First-principles data

[PET-OMat-S (machine-learned potential)] monoclinic PbSn2ZnS4 in P2/m: unit cell volume (8 atoms) = 188.1 Å³, volume per atom = 23.52 Å³
[PBE] monoclinic Al4GeO8 in C2/m: unit cell volume = 265.5 Å³, number of atoms in the cell = 26, volume per atom = 10.21 Å³
[r2SCAN+D3(BJ)] monoclinic Ba2SrZn3O6 in C2: unit cell volume = 384.4 Å³, number of atoms in the cell = 24, volume per atom = 16.02 Å³
[LDA] TiS2 in P63mc: unit cell volume = 106.7 Å³, number of atoms in the cell = 6
[PBE] trigonal HgCu2 in P-3m1: unit cell volume (Z = 1) = 47.83 Å³
[r2SCAN] trigonal Zr30BeIn4CBi18 in P31m: unit cell volume = 1220 Å³, number of formula units Z = 1
[LDA] Be2SeTe in I-42d: unit cell volume = 301.5 Å³, number of atoms in the cell = 16, volume per atom = 18.85 Å³
[r2SCAN] trigonal SnSi3 in P3m1: unit cell volume = 94.20 Å³, number of atoms in the cell = 4
[r2SCAN] tetragonal LiMn2CuAs2 in P4/nmm: unit cell volume = 207.2 Å³, number of atoms in the cell = 12
[r2SCAN] Cs2CdBr4 in I4/mmm: unit cell volume = 551.7 Å³, number of formula units Z = 2
[r2SCAN] rhombohedral Tm2RuZn3 in R-3m: unit cell volume (hexagonal axes) = 314.6 Å³, number of formula units Z = 3
[PBEsol] Cd6SeS3Te2 in C2: unit cell volume (24 atoms) = 676.3 Å³
[r2SCAN] hexagonal NaInPb6 in P-6m2: unit cell volume = 238.6 Å³, number of atoms in the cell = 8
[r2SCAN] tetragonal RuCoCuGa in P4mm: unit cell volume = 49.38 Å³, number of atoms in the cell = 4
[r2SCAN] monoclinic SnSiGe4N8 in Pm: unit cell volume = 176.4 Å³, number of formula units Z = 1
[r2SCAN] tetragonal MgLaZn2In in I-4m2: unit cell volume (10 atoms) = 224.9 Å³
[rigid-ion Morse (force field)] rhombohedral MgGeO3 in R32: unit cell volume (hexagonal axes, 30 atoms) = 293.8 Å³, volume per atom = 9.792 Å³
[r2SCAN+rVV10] cubic Cs2CdZnCl6 in Fm-3m: unit cell volume = 1056 Å³, number of atoms in the cell = 40
[PET-OMAD-S (machine-learned potential)] Lu2ZrN3 in P-3m1: unit cell volume (Z = 1) = 73.89 Å³, volume per atom = 12.31 Å³
[HSE06] orthorhombic In5N2PAs2 in Imm2: unit cell volume (Z = 2) = 436.7 Å³
[LDA] cubic Sc6Sn2C in Fm-3m: unit cell volume (Z = 4) = 692.0 Å³, volume per atom = 19.22 Å³
[MACE-MPA-0 (machine-learned potential)] Na4SnO3 in Cc: unit cell volume = 555.2 Å³, number of atoms in the cell = 32, volume per atom = 17.35 Å³
[HSE12s] orthorhombic BaAg2Sn2 in Fmmm: unit cell volume = 546.4 Å³, number of formula units Z = 4
[PET-OMAD-S (machine-learned potential)] defect chalcopyrite ZnGa2Te4: unit cell volume = 413.4 Å³, number of atoms in the cell = 14
[LDA] CsCl-type TlY: unit cell volume = 50.36 Å³, number of atoms in the cell = 2
[r2SCAN] orthorhombic RuCuCo in Pmm2: unit cell volume (6 atoms) = 73.84 Å³
[MACE-MPA-0 (machine-learned potential)] monoclinic Fe2CoPt2MnNi2 in C2/m: unit cell volume (Z = 2) = 207.4 Å³
[r2SCAN] cubic La3YN4 in I-43m: unit cell volume = 1128 Å³, number of atoms in the cell = 64
[PET-OMAD-S (machine-learned potential)] tetragonal NbSiP in P4/nmm: unit cell volume = 89.21 Å³, number of formula units Z = 2
[PBE+D3(BJ)] trigonal Ti2SSe3 in P3m1: unit cell volume = 119.4 Å³, number of formula units Z = 1
[r2SCAN] monoclinic TlP3O9 in Cc: unit cell volume (52 atoms) = 708.2 Å³, volume per atom = 13.62 Å³
[r2SCAN+rVV10] rhombohedral Ag2ZrCl6 in R-3: unit cell volume (hexagonal axes, 27 atoms) = 651.9 Å³